LiCaBrCl2 (P2_1/m) by r2SCAN+rVV10 => nearest neighbours (Li–Cl) 2.36 Å, nearest neighbours (Li–Br) 2.51 Å, nearest neighbours (Ca–Cl) 2.74 Å
W2MoSe6 (P-6m2), H at an interstitial site by r2SCAN+rVV10 with HSE06 band edges => transition level above valence band (+1/0) 1.16 eV, transition level below conduction band (+1/0) 0.37 eV, transition level above valence band (0/-1) 1.48 eV, transition level below conduction band (0/-1) 0.05 eV
(001) Sr3NiScO6 surface (C2/c), terminated by half a layer of Ni, with O beneath by r2SCAN+U => outer atoms move out from slab middle (Ni) -0.19 Å
FeSeS (Pmn2_1), at 300 K by r2SCAN => median free path (heat carriers) 62 nm, median speed (heat carriers) 3.6 km/s, median lifetime (heat carriers) 16 ps
CaSc3Ga4 (P4/mmm) by r2SCAN => mean interband ε2 from 800 to 2500 nm 23
silica (I4/mcm) by r2SCAN => density 2.58 g/cm³, energy above competing phases 445 meV/atom, cohesive energy 6.03 eV/atom; vs measured: SiO2 (hexagonal): density 2650 kg/m³ (298 K); SiO2 (phase not stated): cohesive energy 1864.9 kJ/mol (standard enthalpy of atomization)
ZnSiO3(100)/MgO2H2(0001) by r2SCAN+rVV10 with HSE06 band edges => valence offset (film less substrate) 1.12 eV, conduction offset (film less substrate) 0.125 eV
K2PdNiH6 (P-3m1) by TPSS => density of states within about 0.2 eV of the Fermi level 0.067 states/eV per atom
La2Ag12Al5 (R-3m) by r2SCAN => width of hyperbolic range 0.00 eV, mean interband ε2 from 800 to 2500 nm 51
cobalt chromate (Cmcm) by r2SCAN+U => distance to the next valence band of its spin 0.00 eV
IrPdPt6 (P4/mmm) by r2SCAN+SOC => spin magnetisation 0.24 T
Bi2Sn2Te5 (P-3m1), hole transport by HSE06+SOC => Seebeck coefficient at 300 K (doping 1e+18 per cm³) 141 μV/K, Seebeck coefficient at 300 K (doping 1e+19 per cm³) 194 μV/K, Seebeck coefficient at 300 K (doping 1e+20 per cm³) 142 μV/K, Seebeck coefficient at 300 K (doping 1e+21 per cm³) 39 μV/K